When tetragonal ScFeGa5 in P4/mmm is calculated with PBEsol+DMFT, the largest screened d-shell local moment in the paramagnetic phase is 0.313 μB, the largest instantaneous d-shell moment m_inst is 1.719 μB and the quasiparticle mass enhancement factor m*/mb is 1.268.